First-principles data

[r²SCAN + SOC] Ge7Si25 (P1, no. 1), mobile electrons (remark: The undoped crystal's own electrons and holes change the coefficient by 10 μV/K or more up to 10¹⁸ per cm³ at 600 K and up to 10¹⁹ at 900 K, and the second set's often at heavier doping and lower temperature too. Those values hang on the gap, and on giving electrons and holes the same relaxation time. r2SCAN usually makes a gap too narrow. HSE06 gives these bands a gap of 1.03 eV): Seebeck coefficient α for a doping density of 1e+18/cm³ at 900 K = -148 uV/K, Seebeck coefficient α for a doping density of 1e+19/cm³ at 900 K = -420 uV/K, Seebeck coefficient α for a doping density of 1e+20/cm³ at 900 K = -257 uV/K, Seebeck coefficient α for a doping density of 1e+21/cm³ at 900 K = -97 uV/K
[r²SCAN+rVV10] FrRb2H3 (P-3m1, no. 164): average volume of francium atoms by Bader partitioning = 45.1 Å3, average volume of rubidium atoms by Bader partitioning = 32.1 Å3, average volume of hydrogen atoms by Bader partitioning = 20.4 Å3
[r²SCAN+D3] Fe2BP3O12 (P63/m, no. 176) (remark: D3 may have made this false; in its own antiferromagnetic order): net magnetic moment μ = 0.00 Bohr magnetons per atom
[r²SCAN] ordered In2.5Ga0.5S4 (I-4, no. 82), at a temperature of 300 K: wavenumber below which vibrational modes carry 50% of the heat current = 37 cm^-1, wavenumber below which vibrational modes carry 90% of the heat current = 134 cm^-1
[HSE] TaWRu4Pt2 (I4/mmm, no. 139): softest optical mode frequency at q = 0 (negative if unstable) = -25.28 cm^-1
[r²SCAN+U shifted to the HSE06 gap] CaFe2O4 (I41/amd, no. 141): optical absorption edge at 1 μm⁻¹ (direct transitions only) = 3.48 eV, calculated absorption onset relative to the band gap = 0.05 eV, optical absorption edge at 10 μm⁻¹ (direct transitions only) = 3.59 eV, direct absorption coefficient at 589 nm = 0.00 per μm, ideal solar cell efficiency η (thickness L = 0.5 μm, direct absorption) = 1.4 %
[r²SCAN] Sr2AgWO6 (C2/m, no. 12): ΔE_f = -2.35 eV/atom
[r²SCAN] Zr5C3N2 (R-3m, no. 166): unscreened Drude plasma energy = 5.61 eV, minimum principal-axis bare plasma energy ħω_p,min = 4.60 eV, lowest volume plasmon energy E_p = 15.44 eV, α_s (opaque sample) = 49 %, daylight transmission at 10 nm thickness = 63 %, width of the energy range where the principal components of Re ε differ in sign = 0.00 eV